First-principles data

Calculations on TcMgCa₃O₆ [R3̄c] with r2SCAN meta-GGA yield a unit cell volume (hexagonal axes) of 805.2 Å³, a number of atoms in the cell of 66 and a volume per atom of 12.20 Å³.
Calculations on Ba2LaBiO6 [R-3] with r²SCAN+rVV10 yield a unit cell volume (hexagonal axes, Z = 3) of 506.1 Å³.
With r2SCAN meta-GGA, we obtain for GaLi₃P₂O₈ [C2/m] a unit cell volume (28 atoms) of 263.6 Å³.
With r²SCAN+U, we obtain for cubic perovskite AgNiF3 [Pm-3m] a unit cell volume of 61.55 Å³ and a number of formula units Z of 1.